{"formula": "CuGa2AsSe2", "sg": "I-4m2", "case": "Dy on Cu's site, in the growth that favours it most", "xc": "r²SCAN with HSE06 band edges", "remark": "further charges may be stable", "formation energy with Fermi level in mid gap [eV]": 2.21}
{"formula": "LiSr2(CN2)Br3", "sg": "Fd-3m", "case": "Tm on Sr's site, in the growth that favours it most", "xc": "r²SCAN with HSE06 band edges", "remark": "further charges may be stable", "formation energy with Fermi level in mid gap [eV]": 0.90}
{"formula": "Ag5PO4Se", "sg": "P4/nmm, #129", "case": "Cl atom occupying an O lattice site (Cl(O)), at the defect's most favorable μ limit", "xc": "r²SCAN with HSE06 band edges", "remark": "further charges may be stable", "formation energy with Fermi level in mid gap [eV]": 1.49}
{"formula": "V2Zn4O9", "sg": "P21, #4", "case": "vanadium on the Zn site, 2a site (0.28, 0.7, 0.39), most favorable growth conditions for the defect", "xc": "r²SCAN with HSE06 band edges", "formation energy with Fermi level in mid gap [eV]": -0.25}
{"formula": "SrLu2O4 (strontium lutetium oxide)", "sg": "Pnma, #62", "case": "vacancy on the O sublattice (V(O)), Wyckoff 4c, x = 0.48, y = 0.25, z = 0.28, in the chemical potential limit that most favors the defect", "xc": "r²SCAN with HSE06 band edges", "remark": "further charges may be stable", "formation energy with Fermi level in mid gap [eV]": -0.48}
{"formula": "Ta2Ca4O9", "sg": "P21/c, #14", "case": "N atom occupying an O lattice site (N(O)), crystallographic site 4e at (0.48, 0.21, 0.22), synthesis conditions most favoring the defect", "xc": "r²SCAN with HSE06 band edges", "remark": "further charges may be stable", "formation energy with Fermi level in mid gap [eV]": 1.47}
{"formula": "Na2Te2O5 (sodium ditellurite)", "sg": "C2/c, #15", "case": "Te on the Na site (Te(Na)), Wyckoff position 8f (0.17, 0.01, 0.71), at the chemical potential limit most favorable to the defect", "xc": "r²SCAN with HSE06 band edges", "remark": "further charges may be stable", "formation energy with Fermi level in mid gap [eV]": 2.04}
{"formula": "MgSiAsP", "sg": "I212121, #24", "case": "P on the As site (P(As)), at the defect's most favorable μ limit", "xc": "r²SCAN with HSE06 band edges", "formation energy with Fermi level in mid gap [eV]": -0.01}
{"formula": "Ga3Cu3SiSe8", "sg": "P-4, #81", "case": "Cr atom occupying a Cu lattice site (Cr(Cu)), 1a site (0, 0, 0), most favorable growth conditions for the defect", "xc": "r²SCAN with HSE06 band edges", "formation energy with Fermi level in mid gap [eV]": 1.27}
{"formula": "Sr3GeO5", "sg": "P4/ncc", "case": "Ge vacancy, in the growth that favours it most", "xc": "r²SCAN with HSE06 band edges", "formation energy with Fermi level in mid gap [eV]": 2.83}
{"formula": "CaSeO4", "sg": "I41/a", "case": "interstitial Li, in equilibrium with the phases into which the crystal would decompose", "xc": "r²SCAN with HSE06 band edges", "remark": "further charges may be stable", "formation energy with Fermi level in mid gap [eV]": 0.92}
{"formula": "LaAlO3 (lanthanum aluminium oxide)", "sg": "Cmcm, #63", "case": "Si atom occupying an Al lattice site (Si(Al)), 8g (0.13, 0.79, 0.25), in the defect's most favourable growth limit", "xc": "r²SCAN with HSE06 band edges", "remark": "further charges may be stable", "formation energy with Fermi level in mid gap [eV]": -1.25}